First-principles data

Mg4TeSe3 in P-43m by r2SCAN+rVV10 → bulk modulus 47 GPa
Fe₆CoIr in Cmmm, No. 65 by r2SCAN+SOC → μ₀M_spin 2.31 T
L12 Fe₃Ge by DFT (r2SCAN) → modulus of rigidity (G) 74 GPa, Young's modulus E 193 GPa
La3MgBi5 in P63/mcm, (30-34) surface by r2SCAN+rVV10 → WF 3.96 eV